First-principles data

When Bi2W2O9 in Pbcn is calculated with DFT (r2SCAN), the frequency of the most intense Raman mode is 798 1/cm, the percentage contribution of the strongest mode to the total integrated Raman intensity is 28, the absolute Raman efficiency of the dominant peak is 1700 ×10⁻⁹ per cm per sr, the total Raman scattering efficiency S is 6000 ×10⁻⁹ per cm per sr and the average electronic dielectric constant is 5.58.
We ran r²SCAN+U+rVV10 on orthorhombic TiCl2F in No. 71 and found that its energy cost of exfoliation per unit area (ΔE_exf) is 12.6 meV Å⁻², its per-atom exfoliation energy is 43 meV/atom, its monolayer ionization potential is 6.79 eV and its monolayer electron affinity is 5.04 eV.